Calculated properties

* Mg2RuPtIn2(110) slab (space group P42/nnm): r²SCAN vacuum work function 3.75 eV
* D019 Ti3In (space group P63/mmc), (30-31) surface: r²SCAN vacuum work function 4.18 eV
* Ni3CuAl2 (space group P4/mmm), (110) surface, 8.2 Å film: vdW-DF-cx vacuum work function 4.87 eV
* Sr2LaO3(130) slab (space group Immm): r²SCAN vacuum work function 2.96 eV